First-principles data

According to r2SCAN, Co5Fe11 (P4/mmm) has a magnetisation of 2.47 T and a spin polarisation at Fermi level of -33 %.